crystal & symmetry & theory & remark & result \\
\hline
TaN & P3m1 & DFT-r2SCAN & - & volume of the conventional unit cell 149.4 Å³; number of atoms in the cell 14 \\
B1 RbBr & - & LAK & - & volume of the unit cell (Z = 4) 323.2 Å³; volume per atom 40.40 Å³ \\
CaFeHfSb2(PO4)6 & R3 & r2SCAN+U & - & unit cell volume (hexagonal axes) 1374 Å³; number of atoms in the cell 105; volume per atom 13.09 Å³ \\
LaAgCdSb2 & P3m1 & DFT-HSE06 & - & cell volume (5 atoms) 143.5 Å³; volume per atom 28.71 Å³ \\
BaCa3Rh6Cu2 & R3m & DFT-HSE06 & - & unit-cell volume (hexagonal axes) 646.4 Å³; number of formula units Z 3 \\
Pb2SeTe & P-6m2 & PET-MAD-S 1.6 (machine-learned potential) & - & unit cell volume (12 atoms) 477.9 Å³ \\
Pb2MgReO6 & Fm-3m & DFT-PBEsol & - & volume of the conventional unit cell 496.5 Å³; number of atoms in the cell 40 \\
FrBe2BO3F2 & R32 & r2SCAN+D3(BJ) & - & unit-cell volume (hexagonal axes) 375.2 Å³; number of atoms in the cell 27; volume per atom 13.90 Å³ \\
Ba(VO)2(PO4)2·4H2O & P-1 & r2SCAN+U & - & cell volume 261.6 Å³; number of atoms in the cell 27 \\
Cs4TeSe5 & Cm & DFT-PBE & - & volume of the conventional unit cell 823.4 Å³; number of formula units Z 2; volume per atom 41.17 Å³ \\
TaMoGe2Si2 & Amm2 & r2SCAN+SOC & - & unit cell volume (Z = 2) 177.0 Å³ \\
Ti5Nb4 & Fmmm & PET-MAD-S 1.6 (machine-learned potential) & doubtful: it relaxed to a cell whose proportions differ from the given one's by over 8% & volume of the unit cell (36 atoms) 635.9 Å³; volume per atom 17.66 Å³ \\